Computed values

MoSiN4 [R3m, #160], temperature: 300, grain: 20, mass of: Si, mass: 88.9
functional: Boltzmann equation in the hybrid HSE06, with Si's mass set to 88.9
relative coherence contribution to the lattice thermal conductivity at 300 K (BTE, HSE06, mass of one element modified): 0.07 %
relative contribution of four-phonon processes to the scattering of heat-carrying modes at 300 K, from the HSE06 Boltzmann transport equation with the atomic mass of one element modified: 1.3 %
κL-weighted median phonon MFP at 300 K (HSE06 BTE, one element's atomic mass modified): 344.2 nm
a-axis lattice thermal conductivity at 300 K (BTE, HSE06, atomic mass of one element modified): 116.73 W/(m K)
HSE06 phonon thermal conductivity in the b direction at 300 K from Boltzmann transport theory with one element's mass artificially altered: 116.73 W/(m K)
κph parallel to c at 300 K from the Peierls–Boltzmann equation at the HSE06 level, with one element assigned a different mass: 133.30 W/(m K)

orthorhombic MgGeN2 [Pna21, #33], temperature: 300, mass of: Ge, mass: 118.7
functional: Boltzmann equation in the hybrid HSE06, with Ge's mass set to 118.7
relative coherence contribution to the lattice thermal conductivity at 300 K (BTE, HSE06, mass of one element modified): 0.31 %
relative contribution of four-phonon processes to the scattering of heat-carrying modes at 300 K, from the HSE06 Boltzmann transport equation with the atomic mass of one element modified: 1.9 %
κL-weighted median phonon MFP at 300 K (HSE06 BTE, one element's atomic mass modified): 381.4 nm
a-axis lattice thermal conductivity at 300 K (BTE, HSE06, atomic mass of one element modified): 55.89 W/(m K)
HSE06 phonon thermal conductivity in the b direction at 300 K from Boltzmann transport theory with one element's mass artificially altered: 58.27 W/(m K)
κph parallel to c at 300 K from the Peierls–Boltzmann equation at the HSE06 level, with one element assigned a different mass: 61.21 W/(m K)